Calculated properties

| compound | symmetry | functional | result |
|---|---|---|---|
| HfO4V | Cmmm | PBEsol | unit cell volume (12 atoms) 132.5 Å³ |
| NpO6U2 | P-3m1 | r²SCAN+U | unit cell volume (9 atoms) 122.2 Å³ |
| SbTiW2 | P42/mmc | SevenNet-0 (machine-learned potential) | unit cell volume 136.9 Å³; number of atoms in the cell 8; volume per atom 17.11 Å³ |
| ordered CdSe0.5Te0.5 | P3m1 | PET-MAD-S 1.6+D3(BJ) (machine-learned potential) | unit cell volume 125.7 Å³; number of atoms in the cell 4 |